formula  symmetry  system  functional  Sn IS vs. CaSnO3 or SnO2 [mm/s]  ΔEQ(Sn) [mm/s]  principal EFG component Vzz at the Sn site [×10²¹ V/m²]  tin electric field gradient (EFG) asymmetry parameter
BaIn2Sn2  I4/mmm  119Sn Mössbauer parameters  r2SCAN meta-GGA  2.44  1.27  -15.3  0.00
Sn2OClF  Cmme  119Sn Mössbauer parameters  r2SCAN meta-GGA  3.87  1.73  -19.8  0.56